At the G₀W₀@r2SCAN, before the exciton level, KNbWO6 in Ima2 shows a calculated band gap by G0W0, before the exciton of 4.93 eV. At the G₀W₀@r2SCAN, before the exciton level, NaBa2Al2H11 in I4/mmm shows a calculated band gap by G0W0, before the exciton of 4.83 eV. At the G₀W₀@r2SCAN, before the exciton level, pseudobrookite Sc2TiO5 shows a calculated band gap by G0W0, before the exciton of 5.40 eV. At the G₀W₀@r2SCAN, before the exciton level, Ca3SbBO3 in P63/mmc shows a calculated band gap by G0W0, before the exciton of 3.65 eV.